First-principles data

We ran LDA on Mg$_{2}$ZrSnO$_{6}$ (P4/mmm, tetragonal) and found that its cell volume V (Z = 1) is 128.3 Å³ and its volume per atom is 12.83 Å³.

We ran HSE06 on Ga3AlN2P2 (P3m1) and found that its cell volume V (8 atoms) is 122.9 Å³.

We ran r2SCAN on NaNiMn$_{2}$O$_{6}$ (Cmcm, orthorhombic) and found that its unit cell volume is 474.8 Å³, its number of formula units Z is 4 and its volume per atom is 11.87 Å³.

We ran r2SCAN on Mo$_{2}$CrN$_{3}$ (Cmc2$_{1}$, orthorhombic) and found that its volume of the conventional unit cell is 225.2 Å³ and its number of atoms in the cell is 24.

We ran PET-OMat-S (machine-learned potential) on NiPdPt2Sn2 (Pm) and found that its cell volume is 102.6 Å³, its number of atoms in the cell is 6 and its volume per atom is 17.10 Å³.

When monoclinic GaAlO$_{3}$ is calculated with LDA, the unit cell volume (Z = 4) is 196.9 Å³.

When HgZn$_{5}$S$_{6}$ (C222, orthorhombic) is calculated with optPBE-vdW, the unit cell volume (24 atoms) is 514.8 Å³.

When GeC$_{2}$N$_{4}$ (Pn-3m, cubic) is calculated with PBE, the volume of the unit cell is 328.6 Å³ and the number of atoms in the cell is 14.

When BiFeO$_{3}$ (R3c, rhombohedral) is calculated with PBEsol (remark: not the ground state), the cell volume V (hexagonal axes, 30 atoms) is 345.5 Å³.

We ran HSE06 on Ca$_{3}$WO$_{6}$ (C2/m, monoclinic) and found that its volume of the unit cell (Z = 2) is 261.9 Å³.

We ran PBEsol on ZrAg$_{3}$ (P4/nmm, tetragonal) and found that its cell volume V (8 atoms) is 143.7 Å³.

We ran PBEsol on SrPd$_{2}$Sn$_{2}$ (I4/mmm, tetragonal) and found that its unit cell volume (10 atoms) is 233.2 Å³.